First-principles data

With linear response in r2SCAN, we obtain for ErCaTe₂ (space group R3̄m) a λep of 0.35.